DFT results

PBEsol run on In2AlN3 [No. 164], sheared by +3% between the [0001] and [11-20] axes finished: lowest optical phonon at the zone centre (negative if imaginary) = 108.6 cm⁻¹, mean lattice thermal conductivity at 300 K = 7.239 W/(m K), lattice thermal conductivity across the c axis at 300 K = 7.301 W/(m K), lattice thermal conductivity along the c axis at 300 K = 7.114 W/(m K), mean lattice thermal conductivity at 300 K with a single isotope of each element = 7.243 W/(m K)